DFT results

crystal	symmetry	case	functional	remark	result
PMCA Cu2ZnSnS4	-	p-type carriers	r²SCAN + SOC	The undoped crystal's own electrons and holes change the coefficient by 10 μV/K or more up to 10¹⁸ per cm³ at 300 K, up to 10²⁰ at 600 K and up to 10²⁰ at 900 K, and the second set's often at heavier doping and lower temperature too. Those values, of which some even have their sign reversed, hang on the gap, and on giving electrons and holes the same relaxation time. r2SCAN usually makes a gap too narrow. HSE06 gives these bands a gap of 0.98 eV	largest ratio of power factor to scattering time at room temperature 14 ×10¹⁰ W/(m K² s); largest ratio of power factor to scattering time at 600 K 44 ×10¹⁰ W/(m K² s); largest ratio of power factor to scattering time at 900 K 72 ×10¹⁰ W/(m K² s)
BaO4Br2	Ccce	-	r²SCAN+D3(BJ)-ATM	-	calculated electronic band gap 2.00 eV
Zr5Pb3P	P63/mcm	-	r²SCAN	-	formation enthalpy -0.72 eV/atom
La-Mg-Zn compound La6Mg5Zn	Cmmm	-	r²SCAN	-	VLT (10 nm film) 27 %; width of the photon-energy range with hyperbolic dispersion 0.00 eV; mean imaginary part of the interband dielectric function from 800 to 2500 nm 32
cubic FeGe	-	-	RPBE	-	formation enthalpy -0.04 eV/atom
Lu-Nb-Al compound LuNb2Al4	I4/mmm	+1% equibiaxial strain in (001)	r²SCAN+SOC	-	DOS near EF (about ±0.2 eV) 0.450 states/eV per atom; elastic strain energy 3.054 meV/atom; ⟨σ∥⟩ (tension positive) 2.571 GPa
silver tin selenide (Ag3SnSe4)	Fmm2	-	GGA-PBEsol	-	DOS near EF (about ±0.4 eV) 0.492 states/eV per atom
copper nickel oxide (CuNiO2)	C2/m	-	r²SCAN+U	-	wavenumber of the lowest optical phonon at the Γ point 147 cm^-1
Im-3m Cs(100) on P21/c Pb2O3(10-1)	-	-	r²SCAN+rVV10	-	closest atomic contact across the interface 2.69 Å; potential step due to the interface dipole -2.75 eV
chalcopyrite InAlAs2	-	aluminum antisite on the indium site, at the chemical potential limit most favorable to the defect	r²SCAN+rVV10 with HSE06 band edges	-	defect formation energy at the valence band maximum (q = 0) 0.08 eV
Y-Ir compound Y3Ir2	R-3	-	r²SCAN	-	L* 79; redness (a*) -1; color parameter b* 2; metric chroma C*ab 2
K3Mg3SbAs2	Cmme	-	r²SCAN+rVV10	-	calculated electronic band gap 1.72 eV
Rh-Co-Hg-Al compound RhCoHgAl	F-43m	-	GGA-PBEsol	-	formation enthalpy -0.14 eV/atom
strontium vanadium oxide (SrV4O10)	P-1	-	r²SCAN+U	-	stiffness matrix element C24 3.1 GPa; stiffness matrix element C25 -2.5 GPa; stiffness matrix element C26 15.8 GPa; stiffness matrix element C34 3.3 GPa; stiffness matrix element C35 -13.3 GPa; stiffness matrix element C36 1.3 GPa
Sc0.6Y0.4O1.5/GaN gate stack	-	-	r²SCAN with hybrid band edges	a learned potential made the glass	valence band offset Ev(GaN) − Ev(Sc0.6Y0.4O1.5) 1.162 eV
CdGexSi1−xAs2 (x = 0.125)	I-42d	substitutionally disordered alloy	HSE	-	calculated electronic band gap 1.36 eV